Pt2AgAuGa4 (#6) by optB86b-vdW (remark: doubtful: it includes the strain energy of another functional's geometry) -> mixing enthalpy with respect to Pmc21 PtAuGa2 and Pmc21 PtAgGa2 -3.148 meV per atom